First-principles data

At the r2SCAN level, intermetallic LaZr₈ (I4/mmm, no. 139) shows a N_5d(E_F) of La in states/(eV·La atom) of 1.47, a N_4f(E_F) of La in states/(eV·La atom) of 0.17 and a N_4d(E_F) of Zr in states/(eV·Zr atom) of 1.18. According to r2SCAN, C₂HfTe₂Zr₃ (P3m1, no. 156) has a N_5d(E_F) of Hf in states/(eV·Hf atom) of 0.29, a N_4d(E_F) of Zr in states/(eV·Zr atom) of 0.36, a N_2p(E_F) of C in states/(eV·C atom) of 0.039, a N_5s(E_F) of Te in states/(eV·Te atom) of 0.006 and a N_5p(E_F) of Te in states/(eV·Te atom) of 0.045. According to r2SCAN, intermetallic Ta₆W (R3̄, no. 148) has a N_5d(E_F) of Ta in states/(eV·Ta atom) of 0.92 and a N_5d(E_F) of W in states/(eV·W atom) of 0.57. According to r2SCAN, Sc₅Rh₄Si₆ (scandium rhodium silicide) (Immm, no. 71) has a N_3d(E_F) of Sc in states/(eV·Sc atom) of 0.63, a N_4d(E_F) of Rh in states/(eV·Rh atom) of 0.39 and a N_3p(E_F) of Si in states/(eV·Si atom) of 0.24. According to r2SCAN, intermetallic Mo₂Co₃Ir₃ (P6̄m2, no. 187) has a N_4d(E_F) of Mo in states/(eV·Mo atom) of 0.46, a N_3d(E_F) of Co in states/(eV·Co atom) of 0.44 and a N_5d(E_F) of Ir in states/(eV·Ir atom) of 0.25. According to r2SCAN, V4Cr3Fe (P4/mmm) has a N_3d(E_F) of V in states/(eV·V atom) of 0.60, a N_3d(E_F) of Cr in states/(eV·Cr atom) of 0.42 and a N_3d(E_F) of Fe in states/(eV·Fe atom) of 0.39. At the r2SCAN level, intermetallic MgZrCuZn (F4̄3m, no. 216) shows a N_4d(E_F) of Zr in states/(eV·Zr atom) of 0.92, a N_3d(E_F) of Cu in states/(eV·Cu atom) of 0.11 and a N_3d(E_F) of Zn in states/(eV·Zn atom) of 0.012. At the r2SCAN level, MgPd₆Sb₂ (magnesium palladium antimonide) (P6̄2m, no. 189) shows a N_4d(E_F) of Pd in states/(eV·Pd atom) of 0.22, a N_5s(E_F) of Sb in states/(eV·Sb atom) of 0.095 and a N_5p(E_F) of Sb in states/(eV·Sb atom) of 0.33. According to r2SCAN, Sr₂PdZn₄Ge₃ (strontium palladium zinc germanide) (P4̄m2, no. 115) has a N_4d(E_F) of Sr in states/(eV·Sr atom) of 0.40, a N_4d(E_F) of Pd in states/(eV·Pd atom) of 0.17, a N_3d(E_F) of Zn in states/(eV·Zn atom) of 0.013, a N_4s(E_F) of Ge in states/(eV·Ge atom) of 0.017 and a N_4p(E_F) of Ge in states/(eV·Ge atom) of 0.38. According to r2SCAN, intermetallic Ta₃V₈Sn (P3m1, no. 156) has a N_5d(E_F) of Ta in states/(eV·Ta atom) of 0.55, a N_3d(E_F) of V in states/(eV·V atom) of 0.89, a N_5s(E_F) of Sn in states/(eV·Sn atom) of 0.014 and a N_5p(E_F) of Sn in states/(eV·Sn atom) of 0.14. At the r2SCAN level, Fe₂RuGe (iron ruthenium germanide) (Pmmm, no. 47) shows a N_3d(E_F) of Fe in states/(eV·Fe atom) of 0.48, a N_4d(E_F) of Ru in states/(eV·Ru atom) of 0.58, a N_4s(E_F) of Ge in states/(eV·Ge atom) of 0.029 and a N_4p(E_F) of Ge in states/(eV·Ge atom) of 0.18. At the r2SCAN level, Sc4Sb2TeSe (P2/m) shows a N_3d(E_F) of Sc in states/(eV·Sc atom) of 0.86, a N_5s(E_F) of Sb in states/(eV·Sb atom) of 0.004, a N_5p(E_F) of Sb in states/(eV·Sb atom) of 0.081, a N_5s(E_F) of Te in states/(eV·Te atom) of 0.005, a N_5p(E_F) of Te in states/(eV·Te atom) of 0.070 and a N_4p(E_F) of Se in states/(eV·Se atom) of 0.055. According to r2SCAN, Mg5Pd2In5 (C2/m) has a N_4d(E_F) of Pd in states/(eV·Pd atom) of 0.15, a N_5s(E_F) of In in states/(eV·In atom) of 0.098 and a N_5p(E_F) of In in states/(eV·In atom) of 0.50. According to r2SCAN+rVV10, BaZnAs₂ (barium zinc arsenide) (I4/mmm, no. 139) has a N_5d(E_F) of Ba in states/(eV·Ba atom) of 0.19, a N_3d(E_F) of Zn in states/(eV·Zn atom) of 0.001, a N_4s(E_F) of As in states/(eV·As atom) of 0.002 and a N_4p(E_F) of As in states/(eV·As atom) of 0.15.